First-principles data

When SnSc$_2$Se$_4$ (space group #227) is calculated with r2SCAN+rVV10, the K/G is 12.8, the longitudinal sound velocity is 3.65 km s⁻¹, the transverse speed of sound is 0.97 km s⁻¹, the average elastic wave velocity v$_m$ is 1.11 km s⁻¹, the T$_{Debye}$ is 110 K and the minimum lattice thermal conductivity κ$_{min}$ is 0.34 W m-1 K-1. When trirutile copper(II) tantalate is calculated with r2SCAN, the theoretical energy band gap is 0.51 eV. Experiment gives CuTa2O6 (phase not stated) a band gap of 2.4 eV (approximate). We ran PBEsol on LuRbTe$_2$ (space group #194) and found that its directionally averaged long-wavelength refractive index is 2.637 and its n$_e$ − n$_o$ is -0.421. We ran r2SCAN+U on MnZn$_2$O$_4$ (space group #95) and found that its energy separation to the next valence band of the same spin is 0.00 eV. We ran r2SCAN on NiAuAs2 (space group P-3m1) and found that its 450 nm reflectance is 58 %, its 550 nm reflectance is 61 %, its 633 nm reflectance is 66 % and its 650 nm reflectance is 67 %. When p-type carriers in barium zinc oxide (space group #63) is calculated with HSE06 + SOC, the max. power factor/τ (T = 300 K) is 13 ×10¹⁰ W/(m K² s), the max. power factor/τ (T = 600 K) is 26 ×10¹⁰ W/(m K² s) and the max. power factor/τ (T = 900 K) is 45 ×10¹⁰ W/(m K² s). We ran r2SCAN on ZrNaRbO$_3$ (space group #15) and found that its energy above the convex hull is 26 meV per atom, its E$_{coh}$ is 5.38 eV/atom and its volumetric mass density is 4.08 g/cc. We ran MACE-MPA-0 (machine-learned potential) on Ta2WMoN4 (space group Pmm2) (remark: without LO-TO splitting) and found that its highest Γ-point phonon frequency is 559 1/cm. When α-manganous sulfate (300 K) is calculated with r2SCAN+U, the κ$_L$ is 3.9 W m-1 K-1, the κ$_{lat}$ without phonon-isotope scattering is 3.9 W m-1 K-1, the lattice thermal conductivity at a crystallite size of 100 nm is 3.2 W m-1 K-1, the lattice thermal diffusivity (D$_{lat}$) is 1.7 mm²/s, the isochoric heat capacity Cv is 2.26 MJ/(m³ K) and the mode-heat-capacity-weighted average anharmonic linewidth as a percentage of frequency is 2.8. When SnV$_7$ (space group #139) is calculated with HISS, the theoretical energy band gap is 0.00 eV. When CrSrTlF$_6$ (space group #74) is calculated with r2SCAN+U, the VB effective density of states at 300 K is 9.2e+19 cm⁻³, the energy separation to the next valence band of the same spin is 0.13 eV and the energy distance to the opposite-spin VBM is 1.10 eV. When SrNiCoSn2 (space group P4/nmm) (+0.5% biaxial strain in the (001) plane) is calculated with PBEsol, the average volume per atom is 20.2 Å3/atom.